Simulation summary

FeRb3O3 [C2/m, no. 12] by DFT-LDA → largest on-site spin moment 3.776 Bohr magnetons
Ga3MgLa4 [P4/mmm, no. 123] by DFT (r2SCAN) → absolute value of the nuclear quadrupole coupling constant of magnesium 0.742 MHz, max. NQR freq. (Mg) 0.223 MHz
Ca4GaP [P4/mmm] by DFT (r2SCAN) → computed band gap 0.00 eV
Cu7YO12 [Im-3, no. 204], absolute temperature 600 K by DFT (r2SCAN) → isochoric heat capacity Cv 4.07 MJ/(m³ K), third- to second-order force ratio F3/F2 in percent at classical thermal displacements 20